r²SCAN predicts that NbTaVC<sub>3</sub> in P-3m1 has a volume of 10.5 Å³/atom. r²SCAN gives InLi<sub>2</sub>O<sub>2</sub>F in Pmmn a formation energy of -2.33 eV/atom. r²SCAN+SOC gives Ga<sub>2</sub>RhCo in P4/mmm an orbital moments (spins along c, Co) of 0.037 μB, an orbital moments (spins along c, Rh) of -0.004 μB and an orbital moments (spins along b, Rh) of -0.002 μB. r²SCAN predicts that PbBiO(AsO4) in C2/m has an electron mass (at 12° from a) of 0.29 m_e, an electron mass (along b) of 0.41 m_e and an electron mass (at 12° from the normal to the ab plane) of 2.1 m_e. r²SCAN gives PbCuTb in P6<sub>3</sub>mc (remark: 4f levels left out) a calculated band gap with spin-orbit coupling of 0.00 eV. r²SCAN predicts that CmRhIr in Imma has a volume of 18.1 Å³/atom. r²SCAN+rVV10 gives RbSbCl<sub>4</sub> in P2<sub>1</sub>/c a band centre from the valence band top (filled shells, Cl 3p) of -1.71 eV. r²SCAN+rVV10 gives BaRbPS<sub>4</sub> in Pnma (300 K) a frequency below which heat is carried (50%) of 28 cm-1 and a frequency below which heat is carried (90%) of 156 cm-1. r²SCAN+rVV10 with HSE06 band edges predicts that a Se<sub>In</sub> center in In<sub>2</sub>Te<sub>2</sub>Se in Cc (on the 4a site, fractional coordinates 0.05, 0.26, 0.51) has a transition level above valence band (+2/+1) of 0.01 eV, a transition level below conduction band (+2/+1) of 1.68 eV, a transition level above valence band (0/-1) of 0.71 eV and a transition level below conduction band (0/-1) of 0.98 eV. r²SCAN gives PtGeSe in Pca21 an elastic constant (C44) of 62.7 GPa, an elastic constant (C55) of 65.8 GPa and an elastic constant (C66) of 63.7 GPa. r²SCAN gives Ag<sub>2</sub>Ni<sub>2</sub>La<sub>3</sub>Si<sub>4</sub> in Immm a density of 6.46 g/cm³. r²SCAN predicts that IrRh<sub>4</sub>Ta<sub>5</sub> in P4/mmm has a resistivity times mean free path along worst axis of 8.34 ×10⁻¹⁶ Ω m².